Computed values

ScNiB4 [Pbam] / DFT (r2SCAN) / volume of the conventional unit cell 209.3 Å³ / number of atoms in the cell 24